Calculated properties

antiferrodistortive SrTiO₃, Ge_{Ti} center, 1 out of 8 / HSE06 hybrid DFT (remark: doubtful: it includes the strain energy of another functional's geometry) / ΔE_sub: 4.79 eV